With r2SCAN, we obtain for CaMgGeO4 olivine a cell volume (Z = 4) of 358.1 Å³.
With PET-OMAD-S (machine-learned potential), we obtain for cubic Si3N4 a cell volume V of 465.0 Å³, a number of formula units Z of 8 and a volume per atom of 8.303 Å³.
With rev-vdW-DF2, we obtain for Pb2OS (space group P-4m2) a unit-cell volume (Z = 1) of 90.92 Å³.
Calculations on orthorhombic Fe2V3O8 (space group Cmc21) with r²SCAN+U yield a unit cell volume (Z = 4) of 549.6 Å³.